Simulation summary

Q: What does HSE06 give for the point defect O_As in chalcopyrite CdSnAs2 (x_O = 25%)?
A: The computed highest occupied to lowest unoccupied eigenvalue gap is 0.000 eV.

Q: What does PBEsol give for Y2LuInO in P4/mmm?
A: The ρλ perpendicular to the c-axis is 13.70 10⁻¹⁶ Ω m², the ρλ along the c-axis is 15.78 10⁻¹⁶ Ω m², the ν_VRH is 0.253, the v_L (polycrystal) is 4.550 km s⁻¹, the aggregate shear-wave velocity V_S is 2.618 km s⁻¹ and the Debye temperature Θ_D from the average sound velocity is 316.0 K.

Task: estimate the r2SCAN result for ThCo2Sn2 in P4/nmm.
Answer: shortest Co–Sn bond length 2.48 Å and shortest Th–Co bond length 3.28 Å

Task: estimate the MACE-MPA-0 (machine-learned potential) result for CdZrO3 in R-3c.
Answer: average volume per atom 13.5 Å3/atom

Task: estimate the r2SCAN+rVV10 result for Sr9Sb3N2 in P-3m1.
Answer: ΔE_f -1.01 eV atom⁻¹

Task: estimate the r2SCAN result for Ni3Zn3Ga in R-3m.
Answer: rigidity modulus 50.6 GPa, E 136 GPa, Poisson's ratio (μ) 0.34, volumetric mass density 8.11 g/cm³, B 145 GPa and A^U 4.3

Q: What does r2SCAN+SOC give for Sc4PAsSb2 in P2/m?
A: The average DOS within approximately ±0.4 eV of the Fermi level is 0.189 states/eV per atom.

Q: What does LDA give for C49 TiGe2?
A: The ΔE_f is -0.51 eV atom⁻¹.

Task: estimate the LAK result for NaSbO3 in Cmcm (-1% axial strain in the [010] direction).
Answer: hole effective mass (harmonic mean over directions) 1.430 mₑ

Task: estimate the r2SCAN result for CdIn in I4_1md.
Answer: ρ × λ 11.9 10⁻¹⁶ Ω m², ρλ along the best axis 11.6 10⁻¹⁶ Ω m², resistivity × electron MFP, worst axis 12.6 10⁻¹⁶ Ω m² and transport spin polarisation P_t (negative for minority spin) 0.00 %

Task: estimate the r2SCAN result for Y5SnS4 in I4/m.
Answer: shortest Y–S bond length 2.77 Å and shortest Y–Sn bond length 2.85 Å

Q: What does r2SCAN give for Cu2Ga5O2N in Cc?
A: The average volume per atom is 13.7 Å3/atom.

Q: What does r2SCAN give for Ti2Fe2CoPtAl2 in P-4m2?
A: The shortest Ti–Co bond length is 2.52 Å, the shortest Ti–Fe bond length is 2.52 Å, the shortest Fe–Al bond length is 2.54 Å and the shortest Pt–Al bond length is 2.60 Å.

Task: estimate the MS1 result for the point defect N_O in Na2H4AlO4Cl in P4/nmm (site fraction 1/16).
Answer: total spin moment per cell 1 μB and maximum atom-resolved spin moment 0.591 μB

Task: estimate the r2SCAN+rVV10 result for C22H18CdN8O8 in P-1.
Answer: shortest Cd–N bond length 2.34 Å

Q: What does HSE06 + spin-orbit coupling give for conduction electrons in pentahydroborite (CaB2O(OH)6·2H2O)?
A: The absolute Seebeck coefficient S(T = 300 K) at doping level N = 1e+18 cm⁻³ is -417 uV/K, the absolute Seebeck coefficient S(T = 300 K) at doping level N = 1e+19 cm⁻³ is -225 uV/K and the absolute Seebeck coefficient S(T = 300 K) at doping level N = 1e+20 cm⁻³ is -75 uV/K.

Q: What does HSE06+BSE give for NaInSnF6 in P312?
A: The electron–hole binding energy of the lowest direct excitonic state is 0.985 eV, the energy of the lowest optically active exciton is 3.244 eV and the refractive index at 589 nm including excitonic effects is 1.852.

Q: What does r2SCAN+rVV10 give for CH5ClNO3PZn in P2_1/c?
A: The rms vibrational amplitude of Zn in the a direction at 298 K is 0.126 Å, the u_rms(Zn) along b at 298 K is 0.120 Å, the 298 K rms displacement ⟨u_c²⟩^(1/2) of zinc atoms is 0.121 Å, the rms vibrational amplitude of C in the a direction at 298 K is 0.125 Å, the u_rms(C) along b at 298 K is 0.110 Å and the 298 K rms displacement ⟨u_c²⟩^(1/2) of carbon atoms is 0.137 Å.

Q: What does r2SCAN give for Gd3TaO7 in Cmcm?
A: The bulk modulus B is 147 GPa.

Task: estimate the r2SCAN result for Han purple (BaCuSi2O6) in I4/mmm.
Answer: distance to the convex hull 7 meV atom⁻¹, energy of cohesion 5.92 eV atom⁻¹ and volumetric mass density 4.22 g/cm³

Q: What does HSE06 give for NiCoFeO4 in Imma?
A: The ε_inf is 5.76, the refractive index is 2.40, the birefringence Δn is 0.185, the normal-incidence reflectivity from ε_∞ is 0.170 and the electronic polarizability is 10.1 Å³ per formula unit.

Task: estimate the r2SCAN+rVV10 result for BaPb5Br12 in C2/m.
Answer: distance to the convex hull 60 meV atom⁻¹, energy of cohesion 3.22 eV atom⁻¹, volumetric mass density 5.47 g/cm³ and formation energy per atom including spin-orbit coupling -1.166 eV atom⁻¹

Q: What does PET-OMAD-S (machine-learned potential) give for MgCdSeTe in I2_12_12_1?
A: The ΔE_f is -0.73 eV atom⁻¹.

Task: estimate the r2SCAN+rVV10 result for the (0001) face of B8O3S6 in P321.
Answer: surface energy σ 0.11 J m-2